DFT results

W3CrP8 in Cm, No. 8 by DFT (r2SCAN) => formation energy -0.37 eV per atom
FeNi2Te4 in C2/m, No. 12 by DFT (r2SCAN) (remark: doubtful: it includes the strain energy of another functional's geometry) => formation energy -0.09 eV per atom
NdIr2B2 in Fddd, No. 70 by DFT (r2SCAN) => formation energy -0.83 eV per atom
Na5VWSe8 in C2 by r2SCAN+rVV10 => formation energy -0.92 eV per atom
MgNi6P4 in P-6m2, No. 187 by DFT (LDA) (remark: doubtful: it includes the strain energy of another functional's geometry) => formation energy -0.62 eV per atom
Al2C in P6_3/mmc, No. 194 by PBEsol+D3 => formation energy 0.00 eV per atom
VZn3 in P6_3/mmc, No. 194 by DFT (r2SCAN) => formation energy -0.02 eV per atom
Pb4Mg2Se5Te in P-3m1, No. 164 by r2SCAN+SOC => formation energy -0.76 eV per atom